Cu3TiO4 (C2/m, #12) by DFT (r2SCAN) => net magnetic moment 0.00 μB per formula unit
CuAlTe2 (P-4m2, #115) by DFT (r2SCAN) => magnetic moment 0.00 μB/formula unit
Mn3Fe2Pd (P3m1, #156) by revTPSS (remark: not the ground state) => total magnetic moment per formula unit 16.79 μB
Hf4Bi3Te (P-6m2, #187) by r²SCAN+rVV10 => net moment 0.00 μB/formula unit
Ba2OsAlO6 (Fm-3m, #225) by DFT (r2SCAN) (remark: not the ground state) => magnetic moment 3.0 μB/formula unit
BaCrSe3 (P63/mmc) by r²SCAN+rVV10 => total spin moment per formula unit 0.00 μB
CaPbMn2O6 (Pmc21) by r²SCAN+U => magnetic moment 6.0 μB per formula unit
PtCo2 (Cmcm) by r²SCAN+rVV10 => magnetic moment 4.21 μB per formula unit
NiCo3Sn6Te6 (R-3, #148) by DFT (r2SCAN) => total magnetic moment 1.00 μB/formula unit
MgCo2O3 (Imm2) by DFT (PBE) (remark: not the ground state) => total spin moment per formula unit 6.00 μB
BaMg3SiN4 (Cm, #8) by r²SCANh => total magnetic moment 0.00 μB per formula unit
Cd2Sc2O5 (P-1, #2) by DFT (r2SCAN) => magnetic moment 0.00 μB/formula unit
LiBaI3 (Imma) by r²SCAN+rVV10 => net moment 0.00 μB/formula unit
La2Rh4CoBi3 (P-4m2, #115) by HISS (remark: another spin order may be lower) => magnetic moment 3.06 μB per formula unit
Mn3Ir (Pm-3m) by GAM => magnetic moment 13.25 μB/formula unit
TlBiTi2O6 (I4mm, #107) by DFT (r2SCAN) => total spin moment 0.00 μB/formula unit
Mg6Ti9N16 (P2, #3) by hybrid DFT (HSE06) => total spin moment per formula unit 0.00 μB
Bi8OsSb3S16Br4 (C2/m, #12) by r²SCAN+rVV10 => total spin moment 0.00 μB/formula unit
Fe4C3O (R-3m, #166) by DFT (PBEsol) (remark: another spin order may be lower) => magnetic moment 2.95 μB per formula unit
stannite-type Cu2CoSiS4 by hybrid DFT (HSE06) (remark: not the ground state) => net magnetic moment 3.00 μB/formula unit
Pd2PtCdIn2 (Pmc21, #26) by DFT (r2SCAN) => total spin moment 0.00 μB/formula unit
Rh2Pt7B (R3m, #160) by DFT (PBE) => total spin moment per formula unit 0.00 μB
MoMnGaC (P-3m1) by DFT (r2SCAN) (remark: another spin order may be lower) => net magnetic moment 2.39 μB per formula unit
MnP-type FeAs (Pnma, #62) by rSCAN => magnetic moment 0.00 μB per formula unit